DFT results

orthorhombic Pt2V3Ta3 (space group Pmm2) was studied in r2SCAN, where its magnetization equals 0.053 T and its spin polarization at the Fermi level equals 17 %.
Within r2SCAN+rVV10, the (201) face of monoclinic Y3Se4 (space group C2/m) (terminated by Se over Y) is found to have a specific surface energy of 0.66 J/m2.
Within r2SCAN with HSE06 band edges, antisite nitrogen on the tungsten sublattice in cubic tungsten dinitride (space group Fd-3m) (remark: further charges may be stable; From another starting structure this defect rearranged the whole cell, so a lower form exists, its energies are upper limits, and its levels may be wrong) is found to have an unpaired-spin count for q = +3 of 2 and an unpaired-spin count for q = +2 of 1.
Within WC, trigonal WVSi2C4 (space group P3m1) (remark: doubtful: it includes the strain energy of another functional's geometry) is found to have a formation energy from the elements of 0.09 eV per atom.